Q: What does HSE06+D3 give for C16H4Cl4N4 [P-1, No. 2] (at p = 1.5 GPa)?
A: The distance from Cl to its farthest first-shell neighbor is 1.700 Å and the ΔV/V is -10.07 %.